Computed values

Pt2InAl (P63/mmc) by DFT (r2SCAN) => unscreened Drude plasma energy 5.78 eV, minimum unscreened plasma energy over polarizations 4.77 eV, lowest-energy plasmon 15.57 eV, solar absorptance αs (opaque) 41 %, daylight transmittance of a 10 nm film 24 %, hyperbolic window width 0.00 eV
La4Ir2Ag5 (P2/m) by DFT (r2SCAN) => unscreened Drude plasma energy 2.50 eV, minimum unscreened plasma energy over polarizations 2.11 eV, lowest-energy plasmon 11.18 eV, −ε1/ε2 at 633 nm 0.23, solar absorptance αs (opaque) 43 %, daylight transmittance of a 10 nm film 30 %
HfNiP (Pnma) by DFT (r2SCAN) => unscreened Drude plasma energy 2.76 eV, minimum unscreened plasma energy over polarizations 2.35 eV, lowest-energy plasmon 20.76 eV, solar absorptance αs (opaque) 50 %, daylight transmittance of a 10 nm film 24 %, hyperbolic window width 0.00 eV
Y2InSi2 (Pbam) by DFT (r2SCAN) => unscreened Drude plasma energy 3.01 eV, minimum unscreened plasma energy over polarizations 2.77 eV, lowest-energy plasmon 14.52 eV, solar absorptance αs (opaque) 44 %, daylight transmittance of a 10 nm film 20 %, hyperbolic window width 0.00 eV